Computed values

Rb2AgBrF3 (Amm2) / r2SCAN shifted to the HSE06 gap / onset of direct absorption at 10 per μm 1.96 eV / efficiency of an ideal solar cell 0.5 μm thick by direct absorption 10.9 %
pyrochlore gadolinium hafnate / r2SCAN shifted to the HSE06 gap / onset of direct absorption at 10 per μm 5.99 eV / direct absorption at 589 nm 0.00 per μm / efficiency of an ideal solar cell 0.5 μm thick by direct absorption 0.0 %